According to r²SCAN, AlCaGe in No. 187 has a resistivity–mean free path product along the worst axis of 84.9 ×10⁻¹⁶ Ω m².
At the r²SCAN level, NbNiIn in F-43m shows a distance to the convex hull of 52 meV atom⁻¹, an atomisation energy per atom of 4.67 eV/atom and a crystal density of 8.36 g/cm3.